Computed values

With DFT (PBEsol), we obtain for Pb4SSe2Te in R3m (+1.5% biaxial strain in the (11-20) plane) a lowest optical-branch frequency at the BZ center (negative for an imaginary mode) of 19.74 1/cm.
Calculations on TiAl3-type VPd3 with DFT (PBEsol) yield a lowest optical-branch frequency at the BZ center (negative for an imaginary mode) of 151.0 1/cm.